r²SCAN with HSE06 band edges predicts that a Vac_Sr center in monoclinic O5 Si1 Sr1 Ti1 (space group #15) (in the growth that favours it most) (remark: further charges may be stable) has a ΔEf(q = +3) with the Fermi energy at the VBM of 1.42 eV, a ΔEf(q = +2) with the Fermi energy at the VBM of 2.07 eV, a ΔEf(q = +1) with the Fermi energy at the VBM of 3.25 eV, a ΔEf(q = 0) with the Fermi energy at the VBM of 4.55 eV, a ΔEf(q = -1) with the Fermi energy at the VBM of 5.26 eV and a ΔEf(q = -2) with the Fermi energy at the VBM of 6.44 eV. r²SCAN+rVV10 predicts that SrTa4S8 (space group P-1) has a bulk modulus of 65 GPa. HSE gives an Ag_i center in melt-quenched amorphous Si-N-O (40 at.% N and 20 at.% O, balance Si) (mean over sites) (remark: this method failed its lab check in oxides; a learned potential made the glass; often metastable; the carrier often lies away from the defect) a transition level ε(2+/+) measured from the VBM of -0.09 eV and a transition level ε(2+/+) measured down from the CBM of 4.78 eV. r²SCAN gives LaCuGe (space group P63/mmc) a plasma frequency ωp of 1.86 eV, a square root of the mean-square Fermi velocity of 3.85 ×10⁵ m/s, a product of resistivity and mean free path of 62.5 ×10⁻¹⁶ Ω m², a minimum unscreened plasma frequency of 1.02 eV, an ωp,max of 2.16 eV and a resistivity–mean free path product along the best axis of 48.3 ×10⁻¹⁶ Ω m². r²SCAN gives tetragonal Bi2 Pd4 Sb2 Zr3 (space group #121) an energy offset between the first and second valence bands of 0.00 eV. r²SCAN+rVV10 gives monoclinic C4H8Cl4N3O2P3 (space group #9) an n-type DOS effective mass of 11 mₑ, an electron effective density of states (Nc) at 300 K of 9.2e+20 cm⁻³, an E_CB2 − E_CB1 of 0.00 eV, an effective mass of a hole (m*h) of 6.8 mₑ, a hole DOS mass mdh of 9.5 mₑ and an effective density of states for holes at T = 300 K of 7.3e+20 cm⁻³. r²SCAN gives orthorhombic Pd5 V1 (space group #65) a main component Vzz of the EFG tensor at V of 2.20 ×10²¹ V/m², a ηQ(V) of 0.41, a magnitude of the V quadrupole coupling constant of 2.77 MHz and a highest-frequency V NQR line of 0.584 MHz. r²SCAN predicts that tetragonal K1 O8 Os2 Rb1 (space group #119) has a cell volume per atom of 20.3 Å³/atom. MS2 gives tetragonal Ge1 Pd2 (space group #129) a DOS within ~0.2 eV of EF of 0.179 states/eV per atom and an energy per atom referenced to the P-62m structure of 65.13 meV atom⁻¹. r²SCAN predicts that tetragonal N2 Sr1 V1 (space group #129) has a shear elastic modulus of 49 GPa and a modulus of elasticity of 131 GPa. vdW-DF2 gives hexagonal Al1 C2 Ru1 Zr4 (space group #187) (at 4 GPa) a DOS within ~0.2 eV of EF of 0.622 states/eV per atom. r²SCAN+SOC predicts that holes in bromellite (BeO) has a (PF/τ)_max (300 K) of 17 ×10¹⁰ W/(m K² s), a (PF/τ)_max (600 K) of 45 ×10¹⁰ W/(m K² s) and a (PF/τ)_max (900 K) of 71 ×10¹⁰ W/(m K² s).